DFT results

r2SCAN run on Ce6Mg23Ge (space group Fm-3m) finished: mean Bader charge on cerium atoms = 1.09 e, mean Bader charge on magnesium atoms = -0.20 e, mean Bader charge on germanium atoms = -1.89 e
HSE06 run on K2CeCuF8 (space group P-1) finished: largest magnitude of the magnetisation integrated over one Cu-centred atomic sphere = 0.80 Bohr magnetons
r2SCAN run on Ca2La3Ru (space group Immm) finished: mean Bader charge on calcium atoms = 0.35 e, mean Bader charge on lanthanum atoms = 0.42 e, mean Bader charge on ruthenium atoms = -1.97 e
r2SCAN run on ScTaPt6 (space group P4/mmm) finished: density of states at the Fermi energy = 0.095 per eV per atom
r2SCAN run on AgMnS2 (space group C2/m) (remark: elastically unstable) finished: elastic stiffness C44 = -5.6 GPa, elastic stiffness C55 = 12.9 GPa, elastic stiffness C66 = 1.2 GPa, elastic stiffness C15 = 9.7 GPa, elastic stiffness C25 = 6.4 GPa, elastic stiffness C35 = 43.3 GPa
r2SCAN+rVV10 run on LiF(100) on Ar(100) finished: work of separation = 0.0804 J m⁻², shortest nearest-neighbour distance across the interface = 3.63 angstrom, interface dipole barrier = -0.0778 eV
r2SCAN run on La2MgGa7 (space group P-4m2) finished: density of states at the Fermi energy = 0.48 per eV per atom
r2SCAN run on NbPt2Be (space group P4/mmm) finished: EFG asymmetry (Nb) = 0.00, main component Vzz of the EFG tensor at Be = -0.01 ×10²¹ V/m²
PET-OMAD-S (machine-learned potential) run on Ba2AuP (space group R-3m) finished: lowest optical-branch frequency at the BZ center (negative for an imaginary mode) = 57.42 cm-1, isotropic average of the lattice thermal conductivity tensor at 300 K = 1.217 W/(m K), lattice thermal conductivity perpendicular to the c axis at 300 K = 1.301 W/(m K), lattice contribution to the c-axis thermal conductivity at 300 K = 1.051 W/(m K), orientation-averaged phonon thermal conductivity at 300 K for isotopically pure material = 1.218 W/(m K)
r2SCAN+U run on 3R-copper(I) ferrite (remark: not an altermagnet) finished: current spin polarization P (maximized over direction) = 0.00 %, largest altermagnetic band splitting = 0.00 eV, average altermagnetic (AM) splitting of opposite-spin bands = 0.000 eV
r2SCAN shifted to the HSE06 gap run on Rb3YPu2O9 (space group P3m1) finished: real part of the refractive index at 589 nm with the electric field perpendicular to c = 2.29, RI at 589 nm (along c) = 2.31
rVV10 run on oxovanadium(V) phosphate (VPO5) (space group P4/nmm), sheet, 1-layer finished: energy of cleavage = 0.39 J m⁻²